Task: estimate the the RPA on formation and cohesion (on r2SCAN's orbitals) result for ZrFeSi [Pnma].
Answer: RPA atomization energy per atom 5.57 eV atom⁻¹

Task: estimate the the RPA on formation and cohesion (on r2SCAN's orbitals) result for L21 Co2FeAl.
Answer: RPA atomization energy per atom 4.27 eV atom⁻¹

Task: estimate the the RPA on formation and cohesion (on r2SCAN's orbitals) result for rhombohedral MgCN2 [R-3m].
Answer: RPA atomization energy per atom 5.17 eV atom⁻¹ and ACFDT-RPA formation energy -0.67 eV atom⁻¹
In the lab, it shows a formation enthalpy of -252.3 kJ/mol.

Q: What does the RPA on formation and cohesion (on r2SCAN's orbitals) give for rhombohedral Mg2NCl [R-3m]?
A: The RPA atomization energy per atom is 3.57 eV atom⁻¹ and the ACFDT-RPA formation energy is -1.40 eV atom⁻¹.